{"formula": "PtZr2SiGe", "sg": "I4/m, no. 87", "xc": "PBEsol", "volume of the conventional unit cell (Z = 8) [Å³]": 678.2}
{"formula": "C10H20N4O3", "sg": "P-1, no. 2", "xc": "r2SCAN+rVV10", "volume of the conventional unit cell [Å³]": 583.9, "number of atoms in the cell": 74}
{"formula": "WNbS2Se2", "sg": "P3m1, no. 156", "xc": "PBE+D3(BJ)", "volume of the conventional unit cell [Å³]": 115.5, "number of formula units Z": 1}
{"formula": "Ga2PSb", "sg": "Pmn21, no. 31", "xc": "r2SCAN", "volume of the conventional unit cell (8 atoms) [Å³]": 193.8}
{"formula": "A15 Nb3Te", "xc": "HSE06", "volume of the conventional unit cell (8 atoms) [Å³]": 143.6}
{"formula": "NbCaO4", "sg": "P-1, no. 2", "xc": "r2SCAN", "volume of the conventional unit cell [Å³]": 169.3, "number of atoms in the cell": 12}
{"formula": "NbTaP4", "sg": "P-1, no. 2", "xc": "r2SCAN", "volume of the conventional unit cell (12 atoms) [Å³]": 191.9, "volume per atom [Å³]": 15.99}
{"formula": "YCa3", "sg": "Cmmm, no. 65", "xc": "PET-MAD-S 1.6 (machine-learned potential)", "volume of the conventional unit cell (Z = 2) [Å³]": 317.8}
{"formula": "body-centered cubic potassium", "xc": "LDA", "volume of the conventional unit cell (2 atoms) [Å³]": 117.2, "volume per atom [Å³]": 58.59}
{"formula": "Zn2SrAs2", "sg": "P-3m1, no. 164", "xc": "PBE", "volume of the conventional unit cell (5 atoms) [Å³]": 114.7}
{"formula": "Mo2Hf2N3", "sg": "R3m, no. 160", "xc": "PET-OMat-S (machine-learned potential)", "volume of the conventional unit cell (hexagonal axes) [Å³]": 258.6, "number of formula units Z": 3, "volume per atom [Å³]": 12.31}
{"formula": "Tl2TiF6", "sg": "P-3m1", "xc": "AM05", "volume of the conventional unit cell [Å³]": 149.8, "number of formula units Z": 1, "volume per atom [Å³]": 16.64}